Computed values

r2SCAN+SOC run on orthorhombic In3Zn3Co3Zr2Hf (Imm2, No. 44), +1% isotropic strain within the (001) plane finished: calculated band gap = 0.0 eV
r²SCAN run on substitutional Sb on the Si site at the C49-TiSi2(021)/Si(110) interface, sheet concentration of 1.19×10¹⁴ atoms/cm² (remark: an idealized interface; this method failed its lab check) finished: shift of the electron barrier (doped less clean) = -0.13 eV
r²SCAN run on P-AlTi3C finished: ratio of the second-greatest to the greatest of the three principal plasma energies = 1, share of sunlight that a flat surface absorbs = 50 %, transmittance of daylight through a film 200 nm thick = 0.00 %, plasmonic quality −ε1/ε2 at 555 nm = 0.00, reflectance at 555 nm = 54 %, contrast of the reflectance between polarisations at 555 nm = 0 points
r²SCAN run on orthorhombic TiTaZn intermetallic (Cmme, No. 67) finished: colour CIELAB (L*) = 77, colour CIELAB (a*) = 0.00, colour CIELAB (b*) = 1, colour CIELAB (C*) = 1
r²SCAN run on tetragonal CrAu6In intermetallic (P4/mmm, No. 123) (remark: metallic, and in good metals electrons carry most of the heat) finished: bulk over shear modulus = 5.83, longitudinal sound speed = 3.19 km/s, transverse sound speed = 1.19 km/s, mean sound speed = 1.35 km/s, Debye temperature = 155 K, minimum lattice thermal conductivity = 0.46 W/(m K)
r²SCAN run on orthorhombic sodium copper plutonium sulfide (NaCuPuS3) (Cmcm, No. 63) finished: site moments (Cu) = -0.11 μB, site moments (Pu) = 4.12 μB
r²SCAN run on triclinic vanadium selenide (V2Se3) (P-1, No. 2) finished: volume = 20 Å³/atom
r²SCAN run on monoclinic silver sulfide (Ag7S4) (P21, No. 4) finished: volume = 20 Å³/atom